At the TPSS level, 3C-GaP shows a unit-cell volume of 164.8 Å³, a number of formula units Z of 4 and a volume per atom of 20.60 Å³. At the PET-OMAD-S (machine-learned potential) level, AlN₅Sc₄ (No. 12) shows a unit cell volume of 212.1 Å³ and a number of formula units Z of 2. According to r²SCAN+D3(BJ), SnTe₂ (No. 164) has a volume of the conventional unit cell (Z = 1) of 92.07 Å³. According to SevenNet-l3i5 (machine-learned potential), CHfRu₃ (No. 166) has a volume of the conventional unit cell (hexagonal axes) of 204.4 Å³, a number of atoms in the cell of 15 and a volume per atom of 13.63 Å³.